DFT results

[PET-OMat-S+D3(BJ) (machine-learned potential)] CaO (calcium oxide), uniaxial strain ε = +3% along [110]: lowest optical phonon at the zone centre (negative if imaginary) = 248.5 cm⁻¹
[DFT-HSE06] WPdNi2Ge2 [P4mm]: lowest optical phonon at the zone centre (negative if imaginary) = 91.61 cm⁻¹
[DFT-r2SCAN] HfSnO₄ (hafnium tin oxide) [I4₁/amd]: lowest optical phonon at the zone centre (negative if imaginary) = 68.20 cm⁻¹
[CHGNet 0.3.0 (machine-learned potential)] PbO₂ (lead oxide) [I4/m]: lowest optical phonon at the zone centre (negative if imaginary) = 49.44 cm⁻¹